Computed values

orthorhombic Rb2USe3S (space group Immm) was studied in r²SCAN+rVV10, where its average volume per atom equals 33.7 A^3/atom.
Within r²SCAN+rVV10, Mn3Re2O10 (space group R-3m) is found to have an energy of exfoliation of 13.4 meV/Å².
Within DFT-PBEsol, HfTiMoCu (space group P4mm) is found to have a frequency of the lowest Γ-point optical mode (negative values denote imaginary frequencies) of 109.7 cm-1, a ρph(300 K) in the ab plane of 27.03 micro-ohm cm, a phonon-limited resistivity along the c axis at 300 K of 28.46 micro-ohm cm, an electron-phonon coupling parameter of 0.562 and a conduction-electron mean free path at 300 K of 3.757 nm.
Interstitial Te (Te_i) in monoclinic MgBe2Te3 (space group Cc) was studied in DFT-HSE06, where its trap level Et − Ev (-/2-) equals 2.17 eV and its trap depth Ec − Et (-/2-) equals 0.58 eV.
Within DFT-r2SCAN, monoclinic Na2Zn3F8 (space group C2/m) is found to have an E(VB) − E(VB−1) of 0.10 eV.
Within DFT-r2SCAN, the (210) orthorhombic KSrPO4 surface (space group Pnma) (O termination above O, from the bulk band edges) is found to have a surface electron affinity (EA) of 0.29 eV.
Within r²SCAN+rVV10 with HSE06 band edges, the monoclinic ZrO2(110)/BaSiO3(001) heterojunction is found to have a valence-band edge of ZrO2 above that of BaSiO3 of 1.18 eV and a conduction-band edge of ZrO2 above that of BaSiO3 of -0.08 eV.
Within DFT-HSE06, In2CrSnBr6 (space group P-1) is found to have a maximum magnitude of the atomic-sphere moment μ(Cr) of 3.54 μ_B.
rhombohedral BaCa2Zn2Ge2 (space group R-3m) was studied in DFT-r2SCAN, where its minimum Zn–Ge interatomic distance equals 2.63 Å, its minimum Ca–Zn interatomic distance equals 2.96 Å and its minimum Ba–Ge interatomic distance equals 3.56 Å.
monoclinic NiF3 (space group P2/m) was studied in r²SCAN+U+rVV10, where its E_above_hull equals 202 meV/atom and its crystal density equals 3.64 g/cm3.
Within DFT-HSE06, the (110) surface of V2O3 (space group Iba2) (ending in V over 3 O, from the bulk band edges) is found to have a surface ionization energy of 5.19 eV.
Within DFT-r2SCAN, monoclinic CaAuInGa (space group C2/m) is found to have a DOS at EF with SOC of 0.28 per eV per atom.
orthorhombic Al3Mo5 (space group Imm2) was studied in PET-OMAD-S (machine-learned potential) (remark: without LO-TO splitting), where its maximum zone-center phonon frequency (no LO-TO splitting) equals 363 cm-1.
Within DFT-r2SCAN, orthorhombic Hf2RhIrGe2 (space group Pmc21) is found to have a calculated electronic band gap Eg with SOC included of 0.00 eV.
Within HSE12+SOC, the (110) surface of BaCa3Ge2 (space group Pmc21) (13.0 Å film) is found to have a calculated bandgap energy of 0.73 eV.
Within DFT-r2SCAN, monoclinic Cd2Sn2AsP2Sb (space group C2) is found to have a frequency of the lowest Γ-point optical mode (negative values denote imaginary frequencies) of 47.99 cm-1.
orthorhombic Ba3AsN (space group Pnma) was studied in r²SCAN+rVV10, where its bulk modulus K equals 42 GPa.
A Mg antisite on the In site (MgIn) in orthorhombic Mg2InPN4 (space group Pmn21) was studied in DFT-HSE06 (remark: further charges may be stable), where its trap level Et − Ev (0/-) equals 0.48 eV and its trap depth Ec − Et (0/-) equals 2.73 eV.
Within DFT-r2SCAN, orthorhombic NaMgCl3 (space group Pnma) is found to have an elastic shear modulus of 20 GPa and a Young's modulus of 51 GPa.
rhombohedral LaY2ScIn4 (space group R-3m) was studied in DFT-r2SCAN (remark: metallic, and in good metals electrons carry most of the heat), where its bulk/shear modulus ratio equals 2.91, its vl equals 3.69 km/s, its vt equals 1.79 km/s, its Debye-averaged speed of sound equals 2.01 km/s, its θ_Debye equals 200 K and its minimum lattice thermal conductivity equals 0.45 W/m-K.
the (100) triclinic NaGeTe2 surface (space group P-1) was studied in DFT-r2SCAN, where its surface energy per unit area equals 0.18 J/m^2.
tetragonal ZrIr2Ni (space group P4/mmm) was studied in DFT (LDA), where its average volume per atom equals 14.1 A^3/atom.
Within DFT-r2SCAN, Nb5V (space group C2/m) is found to have an average volume per atom of 17.3 A^3/atom.
rhombohedral Mg2GaSbO6 (space group R3) was studied in DFT-r2SCAN, where its clamped-ion dielectric permittivity ε(∞) equals 3.45, its lowest Γ-point optical vibrational wavenumber equals 170 cm-1, its ω_max(Γ) with LO–TO splitting equals 742 cm-1 and its mean infrared-active phonon frequency equals 350 cm-1.
Within DFT-r2SCAN, Ir2Si (space group Pnma) (at 600 K) (remark: metallic, and in good metals electrons carry most of the heat; by r2SCAN, their part is 16 W/(m K) at 300 K; the lattice part leaves out scattering by electrons, so may be too high) is found to have a lattice thermal conductivity along the a axis within a single 100 nm grain of 2.4 W/m-K, a lattice thermal conductivity along the b axis within a single 100 nm grain of 3.1 W/m-K and an intragrain lattice thermal conductivity along c for a grain size of 100 nm of 1.6 W/m-K.
Within r²SCAN+rVV10, the (010) orthorhombic FeSb2 surface (space group Pnnm) (9.6 Å film) (remark: doubtful: it includes the strain energy of another functional's geometry) is found to have a surface energy per unit area of 0.97 J/m^2.
Within r²SCAN shifted to the HSE06 gap, CaYCuS3 (space group Pnma) is found to have a calculated absorption edge offset above Eg of 0.18 eV, a direct-transition absorption onset at α = 10 × 10⁴ cm⁻¹ of 3.20 eV, an α_dir(589 nm) of 0.015 per μm and an ideal solar cell efficiency for a 0.5 μm thick absorber with direct absorption only of 15.4 %.
Within r²SCAN+U, monoclinic Ca2FeNbO6 (space group P21/c) is found to have an electron effective mass m* of 3.70 m₀.
monoclinic ScHf3C4 (space group P2/c) was studied in DFT-r2SCAN, where its ratio of absorption cross-section to particle volume for a small sphere suspended in water at wavelengths of 400 to 700 nm equals 24 μm²/μm³ and its ratio of absorption cross-section to particle volume for a small sphere suspended in water at wavelengths of 700 to 1350 nm equals 7.7 μm²/μm³.
monoclinic La4PdGa (space group C2/c) was studied in DFT-r2SCAN, where its interband ε2 at 0.5 eV equals 89, its interband ε2 at 0.75 eV equals 65, its interband ε2 at 1 eV equals 49, its interband ε2 at 1.25 eV equals 38, its interband ε2 at 1.5 eV equals 32 and its interband ε2 at 2 eV equals 22.
Within r²SCAN+rVV10, amorphous ZnO–GeO2–In2O3 (66 mol% ZnO, 30.9 mol% GeO2, 3.1 mol% In2O3) (remark: a learned potential made the glass) is found to have a cv (harmonic, 100 K) of 0.224 J g⁻¹ K⁻¹, a cv (harmonic, 150 K) of 0.319 J g⁻¹ K⁻¹, a cv (harmonic, 200 K) of 0.391 J g⁻¹ K⁻¹, a cv (harmonic, 250 K) of 0.445 J g⁻¹ K⁻¹, a cv (harmonic, 300 K) of 0.485 J g⁻¹ K⁻¹ and a cv (harmonic, 400 K) of 0.536 J g⁻¹ K⁻¹.
Within r²SCAN+rVV10, rhombohedral K4Ce3PuS8 (space group R-3m) is found to have an average atomic basin volume of potassium from Bader analysis of 21.2 Å3, an average atomic basin volume of cerium from Bader analysis of 20.6 Å3, an average atomic basin volume of plutonium from Bader analysis of 20.8 Å3 and an average atomic basin volume of sulfur from Bader analysis of 34.3 Å3.